DFT results

Sc₂RhAl₃ (P6₃/mmc, No. 194)
functional: DFT (r2SCAN)
incompressibility: 119 GPa

magnesium dodecahydro-closo-dodecaborate (Cc, No. 9)
functional: r²SCAN+rVV10
distance to the convex hull: 0.0 meV per atom
cohesive energy (E_coh): 4.47 eV per atom
density ρ: 1.32 g/cc